First-principles data

| crystal | symmetry | functional | result |
|---|---|---|---|
| Bi2ScAlO6 | P4/mmm | PET-OMAD-S (machine-learned potential) | cell volume V 118.1 Å³; number of atoms in the cell 10 |
| Y3Au3Ag3AlGa2 | Imm2 | DFT-r2SCAN | cell volume V (24 atoms) 469.9 Å³ |